r²SCAN+rVV10 gives C4H12CuN10O2 in #14 a c-axis hole effective mass of 5.0 m0 and a mh* (∥ b) of 7.1 m0.